With r2SCAN meta-GGA, we obtain for V2FeCo9 [#123] a spectral width of the hyperbolic regime of 0.00 eV and a mean ε2 over 800–2500 nm (interband only, no Drude term) of 57.